First-principles data

formula & symmetry & case & functional & electronic heat capacity coefficient γ [mJ/(mol K²)] \\
\hline
Co2Pt5Ni3 & C2/m & - & PBEsol+DMFT & 110.4 \\
VPt$_{8}$ & I4/mmm & - & PBEsol+DMFT & 23.445 \\
TiWP2 & P-3m1 & - & PBEsol+DMFT & 4.728 \\
WPt$_{2}$Ni & - & (100) film, ~10 Å thick ({110} of the parent tetragonal lattice), outermost Ni replaced by Pd & PBEsol+DMFT & 6.328 \\
L21 ZrCo$_{2}$Ga & - & +2% equibiaxial strain in (001), other strain components zero & PBEsol+DMFT & 24.116 \\
Nb$_{3}$Te$_{2}$ & I4/mmm & - & PBEsol+DMFT & 5.965 \\
CoIn$_{2}$ & P4/mmm & - & PBEsol+DMFT & 6.747 \\
ZrNbO4 & I41md & (110) surface, 4.8 Å film & PBEsol+DMFT & 8.112 \\